Computed values

crystal; symmetry; method; result
orthorhombic WMnB; Pmma, No. 51; r2SCAN; "elastic constant (C11) 539 GPa; elastic constant (C12) 187 GPa; elastic constant (C13) 146 GPa; elastic constant (C22) 455 GPa; elastic constant (C23) 167 GPa; elastic constant (C33) 470 GPa"
monoclinic La8Rh3Ir2; C2/m, No. 12; r2SCAN; "elastic constant (C44) 14.3 GPa; elastic constant (C55) 15.9 GPa; elastic constant (C66) 19.2 GPa; elastic constant (C15) 2.6 GPa; elastic constant (C25) 1.5 GPa; elastic constant (C35) 2.5 GPa"